Simulation summary

- 3R-Lu₂CCl₂: optB86b-vdW unit cell volume (hexagonal axes) 301.5 Å³, number of formula units Z 3
- AlZr₂O [P6₃/mmc, No. 194]: r²SCAN cell volume V (Z = 2) 128.0 Å³, volume per atom 16.00 Å³
- IrNiGe₂ [P2₁/m, No. 11]: HSE cell volume V 111.9 Å³, number of formula units Z 2
- Al₂WMn [P4/mmm, No. 123]: GGA-PBEsol conventional cell volume (4 atoms) 56.08 Å³
- Mg8LaSb6 [R-3]: PET-OMat-S (machine-learned potential) conventional cell volume (hexagonal axes) 1254 Å³, number of atoms in the cell 45, volume per atom 27.86 Å³
- LaZrSbO6 [P312]: PBE0 cell volume V (9 atoms) 130.0 Å³
- tetragonal NbSrO₃: GGA-PBEsol unit cell volume 258.0 Å³, number of formula units Z 4
- W₃Se₄S₂ [P6̄m2, No. 187]: r2SCAN+rVV10 conventional cell volume (9 atoms) 183.3 Å³, volume per atom 20.37 Å³
- Ta₂O₃Cl₃ [Amm2, No. 38]: HSEsol unit cell volume 1545 Å³, number of atoms in the cell 64
- Zn₂CdMg₃O₆ [Cm, No. 8]: PBEsol+D3 unit cell volume (Z = 2) 300.4 Å³
- NbK₂AsO₆ [Fm3̄m, No. 225]: PET-OMAD-S (machine-learned potential) cell volume V (Z = 4) 462.3 Å³
- A15 Nb₃Si: HSE12s cell volume (Z = 2) 130.9 Å³
- Sn6SSe3Te2 [C2/m]: GGA-PBEsol volume of the unit cell (Z = 2) 655.1 Å³
- Mo₄Ta₃Ti [Cmm2, No. 35]: PET-OMat-S (machine-learned potential) unit cell volume (16 atoms) 268.2 Å³
- ScFe₂CaN₃ [R3m, No. 160]: r²SCAN unit-cell volume (hexagonal axes, 21 atoms) 245.7 Å³, volume per atom 11.70 Å³
- P [R3̄m, No. 166]: SevenNet-0+D3(BJ) (machine-learned potential) unit-cell volume (hexagonal axes, 24 atoms) 566.4 Å³, volume per atom 23.60 Å³
- IrCoBaGe₂ [I4̄m2, No. 119]: r²SCAN unit-cell volume (Z = 2) 206.4 Å³
- NiCuSeTe [R3m, No. 160]: PET-MAD-S 1.6 (machine-learned potential) volume of the conventional unit cell (hexagonal axes) 214.3 Å³, number of formula units Z 3
- beta-GaN: DFT-LDA volume of the unit cell 89.79 Å³, number of atoms in the cell 8
- HgZn₃Pt₄Zr₈ [Immm, No. 71]: MACE-MPA-0 (machine-learned potential) unit-cell volume 611.0 Å³, number of formula units Z 2
- SnBa₂CsS₄Cl [P2₁/c, No. 14]: B3LYP unit cell volume 1202 Å³, number of atoms in the cell 36
- HgRuP2 [R3m]: SevenNet-0 (machine-learned potential) volume of the unit cell (hexagonal axes, 12 atoms) 254.9 Å³
- Na2CN2 [I4/mmm]: r²SCAN unit-cell volume 172.4 Å³, number of formula units Z 2
- Zn₄Sr₂GeSi₃ [P4̄m2, No. 115]: WC cell volume 191.7 Å³, number of formula units Z 1, volume per atom 19.17 Å³
- KNO₂ [Cm, No. 8]: PBEsol+D3(BJ) unit cell volume (8 atoms) 140.9 Å³
- C₁₅H₁₂N₂O₄ [P1̄, No. 2]: r2SCAN+rVV10 cell volume V (Z = 2) 627.0 Å³
- Ga₂Zr₂Hf [P4/mbm, No. 127]: GGA-PBEsol unit cell volume 191.3 Å³, number of atoms in the cell 10
- Sr4As2O [I4/mmm]: GGA-PBEsol volume of the unit cell 373.8 Å³, number of atoms in the cell 14, volume per atom 26.70 Å³
- InAsF₆ [R3̄, No. 148]: r²SCAN unit cell volume (hexagonal axes) 363.1 Å³, number of formula units Z 3, volume per atom 15.13 Å³
- AlHg₂AgSe₄ [I4̄2m, No. 121]: GGA-PBEsol volume of the unit cell (Z = 2) 422.0 Å³
- Li2Cd5O5 [C2/m]: r²SCAN unit cell volume (Z = 2) 320.9 Å³
- InBiZnS₄ [Imma, No. 74]: PET-MAD-S 1.6+D3(BJ) (machine-learned potential) unit cell volume (28 atoms) 640.1 Å³